Computed values

cubic titanium disilicide (TiSi₂) [Fm3̄m] / MACE-MPA-0 (machine-learned potential) / conventional cell volume 199.0 Å³ / number of atoms in the cell 12
CeAg3As2 [P-3m1] / r²SCAN / unit cell volume (Z = 1) 123.6 Å³
trigonal Zr₂SnS₃Se₃ [P3m1] / r2SCAN+D3(BJ) / cell volume V 217.1 Å³ / number of atoms in the cell 9 / volume per atom 24.12 Å³
epsilon-hafnium dihydride [I4/mmm] / PET-OMAD-S (machine-learned potential) / volume of the unit cell (6 atoms) 50.90 Å³
cubic strontium indate (SrIn₂O₄) [Fd3̄m] / GGA-PBEsol / volume of the conventional unit cell 844.8 Å³ / number of atoms in the cell 56 / volume per atom 15.09 Å³
Sn2SiS4 [P21/c] / r2SCAN+rVV10 / unit cell volume 683.5 Å³ / number of formula units Z 4
trigonal Cs₃NaW₂O₈ [P3̄m1] / HSE / cell volume V 297.9 Å³ / number of atoms in the cell 14
trigonal CaGa₂Si₂As₂ [P3̄m1] / r2SCAN+rVV10 / conventional cell volume 152.7 Å³ / number of atoms in the cell 7
tetragonal copper gallium oxide (CuGaO₂) [I4̄2d] / r²SCAN / conventional cell volume (Z = 4) 187.6 Å³ / volume per atom 11.73 Å³
orthorhombic SrY₂H₈ [Immm] / r²SCAN / conventional cell volume (22 atoms) 226.6 Å³ / volume per atom 10.30 Å³
hexagonal iron telluride (FeTe) [P6₃/mmc] / RPBE (remark: not the ground state) / unit cell volume 85.12 Å³ / number of atoms in the cell 4
tetragonal Y₆Ga₂CN [P4/mmm] / GGA-PBEsol / unit cell volume (Z = 1) 214.4 Å³ / volume per atom 21.44 Å³
tetradymite-type Sb2SeTe2 [R-3m] / rVV10 / unit cell volume (hexagonal axes) 482.0 Å³ / number of formula units Z 3
orthorhombic Zn₃SeS₂ [Cmc2₁] / r²SCAN / unit-cell volume 494.2 Å³ / number of atoms in the cell 24
monoclinic silver tantalate (AgTaO₃) [C2/m] / r²SCAN / unit-cell volume (Z = 4) 266.0 Å³
trigonal PtSTe [P3̄m1] / PBE+D3(BJ) / cell volume V 120.8 Å³ / number of atoms in the cell 6 / volume per atom 20.13 Å³